Calculated properties

1. Nb$_{23}$Si$_{4.4}$Ti$_{2.1}$O$_{70.5}$ glass: r²SCAN+rVV10 (remark: a learned potential made the glass) dens. 3.721 g/cm3, E-modulus 59.4 GPa, mean number of nearest neighbours around a cation 5.18, average bond distance 1.901 Å, energy of formation ΔE$_{f}$ -2.87 eV atom⁻¹
2. InFeTeO$_{6}$ (#113): r2SCAN modulus of elasticity in shear 88 GPa, E-modulus 228 GPa